Simulation summary

Calculations on holes in orthorhombic strontium arsenide Sr3As2 in Pnma with r2SCAN + spin-orbit coupling (remark: The undoped crystal's own electrons and holes change the coefficient by 10 μV/K or more up to 10¹⁸ per cm³ at 900 K, and the second set's often at heavier doping and lower temperature too. Those values hang on the gap, and on giving electrons and holes the same relaxation time. r2SCAN usually makes a gap too narrow) yield a Seebeck coefficient (1e+18 cm⁻³ doping, 600 K) of 624 uV/K, a Seebeck coefficient (1e+19 cm⁻³ doping, 600 K) of 428 uV/K, a Seebeck coefficient (1e+20 cm⁻³ doping, 600 K) of 242 uV/K and a Seebeck coefficient (1e+21 cm⁻³ doping, 600 K) of 95 uV/K.